First-principles data

With PBEsol, we obtain for Ga2BP3(11-20) surface (space group P3m1, #156) (5.4 Å thin film) a γ_surf of 0.83 J m-2.